Simulation summary

Crystal & Symmetry & Method & Mean bond length at the Al site for 4-fold coordination [Å] & Mean bond length at the Ga site for 4-fold coordination [Å] \\
\hline
ordered CuAl$_{0.5}$Ga$_{0.5}$SeTe & C2 & DFT-HSE06 & 2.518 & 2.536 \\